| Crystal | Space group | Case | Functional | 300 K resistivity of 8-nm-wide square nanowires from r2SCAN, corrected for spin-orbit interaction where applicable [μΩ cm] |
|---|---|---|---|---|
| Al4 Co3 Cu1 Si2 | P-3m1 | spin-orbit: if heavy | r²SCAN | 30.0 |